According to r²SCAN+rVV10, La2CuSb4 (space group P-4m2) has a g(EF) of 0.35 per eV per atom. According to DFT (r2SCAN), WFe6Al5 (space group Cmmm) has a g(EF) of 0.52 per eV per atom. According to DFT (r2SCAN), Ti3CSe3 (space group #11) has a g(EF) of 0.29 per eV per atom. According to DFT (r2SCAN), Hf3RuN (space group #63) has a g(EF) of 0.81 per eV per atom.